First-principles data

Be1 Cl7 Na1 Ti1 (C2/m, monoclinic) / r²SCAN+U / average volume per atom 32 Å3/atom
PbSbO2Br (I4mm), (110) surface / band alignment in G0W0 (on r²SCAN's bands) / E_vac − E_VBM at the G0W0 level 6.91 eV / EA (G0W0, most stable surface) 4.26 eV
vanadium(III) oxybromide (VOBr) (R-3m, rhombohedral), transition: Curie / r²SCAN+rVV10 fit to orders, Monte Carlo / TC from Jij fitted to energies of spin configurations 26 K
Ag1 Ti2 (I4/mmm, tetragonal), biaxial ε∥ = -1.5%, (001) plane / GGA-PBEsol / electrical resistivity at 300 K 26 uOhm cm
Mn1 S2 Zn1 (P3m1, trigonal) / HSE06+D3 / density 3.78 g/cc
ordered BaTe0.5S0.5 (P4/mmm, tetragonal) / GGA-PBEsol / vt (polycrystal) 2.083 km s⁻¹ / Debye temperature from elastic wave velocities 206.6 K
Cr1 O4 Ti1 (Cmmm, orthorhombic) / r²SCAN / density 4.54 g/cc / decomposition energy ΔEd (compound minus competing phases) 53 meV/atom / energy of cohesion 5.96 eV per atom / density of states at the Fermi level 0.13 per eV per atom
Cl1 Cu1 Te2 (P21, monoclinic) / r²SCAN+rVV10 / density 5.24 g/cc / decomposition energy ΔEd (compound minus competing phases) 17 meV/atom / energy of cohesion 2.97 eV per atom
Cl9 Fr3 Sb2 (R3m, rhombohedral) / r²SCAN+rVV10 / density 4.51 g/cc / decomposition energy ΔEd (compound minus competing phases) 11 meV/atom
TiAgAl2 (P4/mmm) / MACE-MPA-0 (machine-learned potential) / formation energy per atom -0.3 eV per atom
Al2 Cr1 Cu2 Se5 (C2, monoclinic) / r²SCAN+rVV10 / net spin moment 0.4 μ_B/atom
Ti4NbSn3 (P-31m) / r²SCAN / density 6.89 g/cc / decomposition energy ΔEd (compound minus competing phases) 35 meV/atom / energy of cohesion 4.71 eV per atom / density of states at the Fermi level 0.73 per eV per atom